Simulation summary

PBEsol gives ordered Ca0.5Sr0.5HfO3 in Amm2 a cell volume V (20 atoms) of 273.8 Å³.
MS-PBEl predicts that ordered Cs0.5K0.5AgTe in P-3m1 has a cell volume (6 atoms) of 216.8 Å³.
HISS predicts that La4Zn4Al3In in Pm has a unit cell volume of 287.1 Å³ and a number of formula units Z of 1.
r²SCAN predicts that TiSnSi in P-3m1 has a conventional cell volume of 118.0 Å³ and a number of atoms in the cell of 6.
r²SCAN+rVV10 predicts that pyrite-type PdS2 in Pa-3 has a volume of the conventional unit cell of 205.3 Å³ and a number of formula units Z of 4.
SevenNet-l3i5 (machine-learned potential) gives Gd2Cu2GeSn in P-6m2 a unit cell volume of 127.1 Å³, a number of formula units Z of 1 and a volume per atom of 21.19 Å³.
MACE-MPA-0 (machine-learned potential) predicts that MnFe4Ni5 in P4/m has a unit-cell volume (Z = 1) of 114.6 Å³.
r²SCAN gives CoGa3 in P4_2/mnm a unit-cell volume (16 atoms) of 244.5 Å³.
PBEsol predicts that monoclinic Y2O3 in C2/m has a conventional cell volume of 404.3 Å³ and a number of atoms in the cell of 30.
r²SCAN gives BiIrWO6 in P21/c a unit cell volume (36 atoms) of 455.8 Å³.
PBEsol gives Cs2LiIrCl6 in Fm-3m a unit cell volume (Z = 4) of 994.2 Å³.
HSE06 predicts that Bi2Ti4O11 in C2/m has a unit cell volume of 412.2 Å³ and a number of atoms in the cell of 34.
LDA gives hexagonal close-packed Ar a unit cell volume of 59.61 Å³ and a number of atoms in the cell of 2.
PBE+D3(BJ) predicts that SnCuO2 in P4mm (remark: doubtful) has a volume of the conventional unit cell of 62.22 Å³, a number of atoms in the cell of 4 and a volume per atom of 15.56 Å³.
HSE06 predicts that FeAuF6 in R-3 has a volume of the unit cell (hexagonal axes, Z = 3) of 350.6 Å³.
rev-vdW-DF2 predicts that CaAuZn2Sn in Fmm2 has a unit cell volume of 440.3 Å³, a number of formula units Z of 4 and a volume per atom of 22.02 Å³.
PBE predicts that LuRh3Ni3P4 in P-6m2 has a unit cell volume of 147.7 Å³, a number of atoms in the cell of 11 and a volume per atom of 13.43 Å³.
PET-OMat-S (machine-learned potential) gives spinel Ni3Se4 a volume of the unit cell of 993.9 Å³, a number of atoms in the cell of 56 and a volume per atom of 17.75 Å³.
r²SCAN+rVV10 gives α-SrHfSe3 a unit cell volume of 521.2 Å³ and a number of atoms in the cell of 20.
SevenNet-l3i5 (machine-learned potential) predicts that Zn2InGaAl2O8 in C2/m has a conventional cell volume of 304.6 Å³ and a number of formula units Z of 2.
PET-MAD-S 1.6 (machine-learned potential) gives rhombohedral Sb in R-3m a conventional cell volume (hexagonal axes, 6 atoms) of 190.1 Å³.
r²SCAN+rVV10 gives AuGeSe3 in P-1 a cell volume of 2261 Å³ and a number of formula units Z of 16.
PBEsol predicts that La2CoTiO6 in Fm-3m has a cell volume V (40 atoms) of 454.8 Å³.
HISS+SOC gives SnPbS2 in P-3m1 a cell volume V of 102.5 Å³, a number of formula units Z of 1 and a volume per atom of 25.63 Å³.
PBE predicts that Ni2B7P11 in Imm2 has a unit cell volume (40 atoms) of 498.0 Å³ and a volume per atom of 12.45 Å³.
HSE06 gives CaCuCl4 in I4/mcm a unit cell volume (24 atoms) of 557.7 Å³.
r²SCAN gives Y17Bi3HF59 in Pm a unit cell volume of 978.4 Å³, a number of formula units Z of 1 and a volume per atom of 12.23 Å³.
r²SCAN gives NaCaAs in P-62m a unit cell volume (9 atoms) of 218.2 Å³.
PBEsol predicts that SnZrSi2O8 in I-4m2 has a volume of the conventional unit cell of 260.3 Å³, a number of formula units Z of 2 and a volume per atom of 10.85 Å³.
r²SCAN+rVV10 predicts that Cs2Be2O3 in P2_1/c has a volume of the conventional unit cell (Z = 2) of 279.2 Å³.
r²SCAN predicts that Ba2Pd4InAs3 in P-4m2 has a volume of the unit cell of 218.1 Å³ and a number of formula units Z of 1.
rigid-ion Morse (force field) gives alpha-quartz SiO2 in P3_221 a cell volume of 114.1 Å³ and a number of atoms in the cell of 9.